[DFT (PBEsol)] Cd7MgSeTe7 [R3m]: volume of the conventional unit cell (hexagonal axes) = 1600 Å³, number of formula units Z = 3, volume per atom = 33.34 Å³